DFT-r2SCAN run on monoclinic Y3GeO5(OH)3 (#11) finished: average partial charge on yttrium by Bader partitioning = 2.28 e, average partial charge on germanium by Bader partitioning = 2.47 e, average partial charge on oxygen by Bader partitioning = -1.38 e, average partial charge on hydrogen by Bader partitioning = 0.59 e
DFT-r2SCAN run on monoclinic RbCdAsO4 (#11) finished: average partial charge on rubidium by Bader partitioning = 0.89 e, average partial charge on cadmium by Bader partitioning = 1.35 e, average partial charge on arsenic by Bader partitioning = 2.74 e, average partial charge on oxygen by Bader partitioning = -1.25 e
r2SCAN+rVV10 run on Ba2Au3InBi4 (P-4m2) finished: average partial charge on barium by Bader partitioning = 1.34 e, average partial charge on gold by Bader partitioning = -0.79 e, average partial charge on indium by Bader partitioning = 0.13 e, average partial charge on bismuth by Bader partitioning = -0.11 e
DFT-r2SCAN run on rhombohedral BaLa2Ir (#160) finished: average partial charge on barium by Bader partitioning = 0.25 e, average partial charge on lanthanum by Bader partitioning = 0.93 e, average partial charge on iridium by Bader partitioning = -2.11 e
DFT-r2SCAN run on Y2Ag3Au2 (Cmmm) finished: average partial charge on yttrium by Bader partitioning = 1.78 e, average partial charge on silver by Bader partitioning = -0.40 e, average partial charge on gold by Bader partitioning = -1.18 e
DFT-r2SCAN run on tetragonal CaNi4As3 (#123) finished: average partial charge on calcium by Bader partitioning = 1.41 e, average partial charge on nickel by Bader partitioning = 0.05 e, average partial charge on arsenic by Bader partitioning = -0.54 e
DFT-r2SCAN run on orthorhombic Cs2SeOF4 (#63) finished: average partial charge on cesium by Bader partitioning = 0.93 e, average partial charge on selenium by Bader partitioning = 2.20 e, average partial charge on oxygen by Bader partitioning = -1.11 e, average partial charge on fluorine by Bader partitioning = -0.74 e
DFT-r2SCAN run on rhombohedral RhPd3Pt3 (#148) finished: average partial charge on rhodium by Bader partitioning = 0.24 e, average partial charge on palladium by Bader partitioning = 0.06 e, average partial charge on platinum by Bader partitioning = -0.14 e
r2SCAN+U run on monoclinic SrTiF5 (#14) finished: average partial charge on strontium by Bader partitioning = 1.76 e, average partial charge on titanium by Bader partitioning = 2.20 e, average partial charge on fluorine by Bader partitioning = -0.79 e
DFT-r2SCAN run on orthorhombic NiPd6Ag2 (#69) finished: average partial charge on nickel by Bader partitioning = 0.43 e, average partial charge on palladium by Bader partitioning = -0.10 e, average partial charge on silver by Bader partitioning = 0.10 e
DFT-r2SCAN run on tetragonal SrAgF4 (#140) finished: average partial charge on silver by Bader partitioning = 1.26 e, average partial charge on strontium by Bader partitioning = 1.73 e, average partial charge on fluorine by Bader partitioning = -0.75 e
DFT-r2SCAN run on monoclinic NaAc2OsO6 (#14) finished: average partial charge on sodium by Bader partitioning = 0.86 e, average partial charge on actinium by Bader partitioning = 2.29 e, average partial charge on osmium by Bader partitioning = 2.27 e, average partial charge on oxygen by Bader partitioning = -1.29 e